DFT results

Crystal, Space group, Theory, Remark, Result
chalcopyrite ZnGeAs2, I-42d, PET-OMAD-S (machine-learned potential), -, lowest q = 0 optical phonon frequency ν_opt (minus sign if imaginary) 66.91 cm⁻¹
NiPtTi2Ge2, No. 160, DD-r²SCANH, -, theoretical minimum direct energy gap 1.574 eV
CdBa2H6, No. 225, DFT (PBEsol), -, volume per atom 14.3 Å³/atom
Te2SeO7, Pmn21, r²SCAN+rVV10, without LO-TO splitting, highest-frequency Γ mode without LO–TO splitting 906 cm⁻¹